| Compound | Symmetry | Method | Difference between the direct and fundamental band gaps (HSE06+SOC) [eV] | HSE06 band gap reduction due to spin-orbit coupling [eV] |
|---|---|---|---|---|
| CaAgAs | P-62m | HSE06 with spin-orbit coupling | 0.01 | -0.06 |